DFT results

Calculations on Ga2InNAs2 [P3m1] with r2SCAN yield a volume per atom of 20.5 Å^3/atom.